Simulation summary

* beta-Ga2O3 in C2/m, Al on Ga's site next to a vacancy of O: HSE06 (remark: Al_Ga–v_O(+2) has rearranged away from the named sites) metastable transition level above valence band (+2/+1) 3.48 eV, metastable transition level below conduction band (+2/+1) 0.70 eV